Simulation summary

r2SCAN+U gives Cu3B7O13I boracite an average Bader volume of Cu of 10.0 Å^3, an average Bader volume of B of 1.1 Å^3, an average Bader volume of O of 11.1 Å^3 and an average Bader volume of I of 34.1 Å^3.
HSE predicts that ZnBeTe2 (P-4m2, no. 115) has a calculated minimum direct energy gap of 2.79 eV.
r2SCAN+rVV10 with HSE06 band edges gives the Te_{Br} defect in Hg2As3Br (C2/c, no. 15) (at the defect's most favorable μ limit) a formation energy E_f of the defect with charge -1 for a Fermi level at the top of the valence band of 1.50 eV.
r2SCAN+U+rVV10 predicts that a (01-1)-oriented KTiCl3 surface (P1, no. 1) (K3Cl3 termination above Cl, from the bulk band edges) has a surface ionization potential (IP) of 3.75 eV.
r²SCAN gives LiRhPtGa (F-43m, no. 216) a number of 4d electrons per rhodium atom in filled states of 8.5, a Rh 4d-band center vs. EF (occupied states) of -2.07 eV, a number of 5d electrons per platinum atom in filled states of 9.1, a Pt 5d-band center vs. EF (occupied states) of -3.34 eV, a number of 4s electrons per gallium atom in filled states of 1.1 and a Ga 4s-band center vs. EF (occupied states) of -7.27 eV.
r2SCAN+rVV10 with HSE06 band edges gives Ag(001) on top of orthorhombic perovskite-structured CaTiO3(001) a Schottky barrier to the conduction band of 0.29 eV.
HSE predicts that Tl2SbBi (I-42d, no. 122) has a calculated band gap of 0.00 eV.
HSE06+D3 gives Li2SO4·H2O (P21, no. 4) a formation enthalpy of -1.76 eV/atom. Measurements on Li2SO4·H2O (P21) find a formation enthalpy of -1730 kJ/mol for Li2SO4(H2O) (monoclinic, 298 K).
r²SCAN gives ScGe (I41/amd, no. 141) a formation enthalpy of -0.87 eV/atom.
r²SCAN predicts that D03 Fe3Ni has a shear modulus of elasticity of 92.3 GPa, a Young's modulus of 238 GPa, a Poisson's ratio σ of 0.29, a ρ of 8.10 g/cc, a bulk modulus of 187 GPa and a universal anisotropy index A^U of 0.63.
HSE gives Bi3InS6 (R3m, no. 160) a calculated band gap of 1.46 eV.
MS1 predicts that ordered Cs0.75Rb0.25I (Cmmm, no. 65) has a formation enthalpy of -1.74 eV/atom.
r²SCAN gives Zr6WIr5 (Immm, no. 71) a worst-axis ρ0λ of 12.6 ×10⁻¹⁶ Ω m².
r2SCAN+U shifted to the HSE06 gap predicts that Li2FeF4 (P21/c, no. 14) has a RI (long-wavelength limit) of 1.45, a high-frequency dielectric constant of 2.11, a real part of the complex refractive index at 589 nm of 1.46, a Δn (long-wavelength limit) of 0.006, a Δn(589 nm) of 0.007 and a νd of 75.
r2SCAN+U+rVV10 gives C4H6NiO6 (P21/c, no. 14) a maximum phonon wavenumber of 3264 1/cm, an ωLO,max at Γ of 3264 1/cm, an arithmetic mean of the phonon frequencies of 1008 1/cm, a Debye temperature from the first moment of the phonon density of states of 1935 K, a maximum phonon gap of 1360 1/cm and a phonon zero-point energy EZP of 187.5 meV atom⁻¹.
r²SCAN gives Ir2Si (Pnma, no. 62) an RMS Fermi velocity vF,rms of 3.45 10⁵ m/s, a plasma frequency along the a axis of 3.43 eV, a plasma energy along the b direction of 3.35 eV and a plasma frequency ωp along c of 2.72 eV.
r²SCAN predicts that a (001)-oriented SrCa6Ag2 surface (C2/m, no. 12) (Ca termination above Ca and Ag) has a workfunction of 2.74 eV.
strained cells' levels (r2SCAN, without spin-orbit coupling) gives CaCuAs (P63/mmc, no. 194) a hole deformation potential Ξh of 3.1 eV.
r2SCAN+U gives NaCu3F6 (Cmmm) a bare conduction-electron plasma energy Ep of 1.15 eV, a lowest principal unscreened plasma frequency of 0.90 eV, a position of the lowest plasmon resonance of 1.03 eV, a spectral width of the transmission window above the plasmon of 4.46 eV, a solar absorptance of an opaque sample of 90 % and a visible light transmission (VLT) through a 10 nm film of 93 %.
optPBE-vdW gives Ni4NbV3 (I4/mmm, no. 139) a volume per atom of 12.6 Å^3/atom.
r²SCAN predicts that Sc6InAl5 (Immm, no. 71) has an ε2^inter(3 eV) of 13 and an ε2^inter(5 eV) of 5.9.
r²SCAN predicts that TiVN2 (P4/mmm, no. 123) has a worst-axis ρ0λ of 67.0 ×10⁻¹⁶ Ω m².
r2SCAN+rVV10 predicts that Ag4MnO3S (P1, no. 1) has an energy of the lowest non-ferromagnetic order relative to the ferromagnetic state of -33 meV per magnetic atom.
r²SCAN predicts that the (011) surface of Cu4Ti3O8 (P2/c) has a surface ionization potential (IP) of 5.61 eV.